Computed values

Task: estimate the DFT (r2SCAN) result for Ba₅Pt₂Ag (space group I4/mcm).
Answer: convex hull distance ΔE_hull 44 meV atom⁻¹, cohesive energy (E_coh) 3.62 eV/atom, N(E_F) 0.64 per eV per atom, γ_band 12.08 mJ/(mol K²), density 6.68 g/cm3 and heat of formation with spin-orbit effects included -0.536 eV/atom

Task: estimate the DFT (r2SCAN) result for SrAu₂Ga₂ (space group P4/nmm).
Answer: convex hull distance ΔE_hull 0.0 meV atom⁻¹, cohesive energy (E_coh) 3.50 eV/atom, N(E_F) 0.41 per eV per atom, γ_band 4.85 mJ/(mol K²), density 9.65 g/cm3 and heat of formation with spin-orbit effects included -0.658 eV/atom

Task: estimate the DFT (r2SCAN) result for RhIrAl₂ (space group Fm-3m).
Answer: convex hull distance ΔE_hull 0.0 meV atom⁻¹, cohesive energy (E_coh) 6.04 eV/atom, N(E_F) 0.29 per eV per atom, γ_band 2.76 mJ/(mol K²), density 10.88 g/cm3 and heat of formation with spin-orbit effects included -1.091 eV/atom

Q: What does DFT (r2SCAN) give for V₂Ru₃Si₂ (space group R3m)?
A: The convex hull distance ΔE_hull is 49 meV atom⁻¹, the cohesive energy (E_coh) is 5.96 eV/atom, the N(E_F) is 0.03 per eV per atom, the γ_band is 0.49 mJ/(mol K²) and the density is 7.89 g/cm3.